HSE12 gives Pb2SnSTeSe (C2) (remark: doubtful: the cell and its end members may not have kept one structure) an alloy formation enthalpy from the Imm2 parent compounds Pb$_2$SnSSe$_2$ and Pb$_2$SnSTe$_2$ of 13.10 meV atom⁻¹.